Calculated properties

Q: What does r²SCAN+U give for antimony phosphate in P2₁/m, #11?
A: The cell volume V (Z = 2) is 167.8 Å³ and the volume per atom is 13.98 Å³.

Q: What does GGA-PBEsol give for Sc2NbVO8 in Amm2?
A: The unit cell volume (Z = 2) is 322.0 Å³ and the volume per atom is 13.42 Å³.

Q: What does PET-OMAD-S+D3(BJ) (machine-learned potential) give for Ag₂HgGeTe₂S₂ in C2, #5?
A: The unit-cell volume (Z = 2) is 406.7 Å³.

Task: estimate the r²SCAN result for Ca2YSn9 in P4/mmm.
Answer: unit cell volume (Z = 1) 315.2 Å³

Q: What does GGA-PBEsol give for ScPd₂Li in Fm3̄m, #225?
A: The conventional cell volume (16 atoms) is 245.6 Å³.

Q: What does r²SCAN give for CaNiGe in P4/nmm, #129?
A: The volume of the conventional unit cell is 114.4 Å³ and the number of formula units Z is 2.

Q: What does GGA-PBEsol give for ordered Hf₀.₅Zr₀.₅GeSe₄ in P2, #3 (remark: doubtful: it relaxed to a cell whose proportions differ from the given one's by over 8%)?
A: The conventional cell volume is 313.6 Å³ and the number of atoms in the cell is 12.

Q: What does PBE+D3+SOC give for PSb in R3m, #160?
A: The cell volume V (hexagonal axes, 6 atoms) is 138.7 Å³ and the volume per atom is 23.12 Å³.

Q: What does HSEsol give for CuCo₂Ni₂ in C2/m, #12 (remark: doubtful: the cell isn't fully relaxed)?
A: The unit cell volume is 110.8 Å³, the number of formula units Z is 2 and the volume per atom is 11.08 Å³.

Task: estimate the r²SCAN+SOC result for ZrTaSi in I4/mmm, #139.
Answer: unit cell volume 217.7 Å³ and number of atoms in the cell 12

Q: What does GGA-PBEsol give for Fe₆CoSi in P4/mmm, #123?
A: The unit cell volume (Z = 1) is 86.16 Å³.

Task: estimate the r²SCAN result for Ba₂BiBr in R3̄m, #166.
Answer: unit cell volume (hexagonal axes) 522.8 Å³ and number of atoms in the cell 12

Q: What does PET-MAD-S 1.6 (machine-learned potential) give for Zn₄Hg₃Se₃Te₄ in R3m, #160?
A: The cell volume V (hexagonal axes) is 1211 Å³ and the number of formula units Z is 3.

Task: estimate the r²SCAN result for ErFeZn₂ in R3m, #160.
Answer: cell volume (hexagonal axes, Z = 9) 595.8 Å³ and volume per atom 16.55 Å³

Task: estimate the r²SCAN+rVV10 result for RbSb₃Se₅ in Pnma, #62.
Answer: cell volume (36 atoms) 1104 Å³

Task: estimate the TM result for Cs₂TaOBr₅ in I4mm, #107.
Answer: cell volume 589.5 Å³ and number of atoms in the cell 18

Q: What does vdW-DF2 give for In4GaP3Sb2 in R3m?
A: The conventional cell volume (hexagonal axes) is 973.3 Å³ and the number of formula units Z is 3.

Q: What does r²SCAN give for chalcopyrite lithium aluminum telluride?
A: The cell volume (Z = 4) is 483.7 Å³.

Q: What does PET-MAD-S 1.6 (machine-learned potential) give for ordered K₀.₅Na₀.₅CuTe₀.₅Se₀.₅ in P3̄m1, #164?
A: The unit cell volume is 289.1 Å³ and the number of atoms in the cell is 12.

Q: What does r²SCAN+U give for CoMnAlO4 in P4122?
A: The unit-cell volume is 275.5 Å³ and the number of formula units Z is 4.

Q: What does GGA-PBEsol give for PtCuAl₄ in Cmmm, #65?
A: The unit cell volume (12 atoms) is 201.1 Å³ and the volume per atom is 16.76 Å³.

Q: What does PET-OMAD-S+D3(BJ) (machine-learned potential) give for WMo₂Se₆ in P6̄m2, #187?
A: The cell volume V is 173.7 Å³ and the number of formula units Z is 1.

Q: What does r²SCAN+rVV10 give for C13H14O4 in P-1?
A: The unit cell volume (62 atoms) is 583.4 Å³.

Task: estimate the r²SCAN result for Mg8PdHg in P4/mmm.
Answer: unit cell volume 206.2 Å³ and number of atoms in the cell 10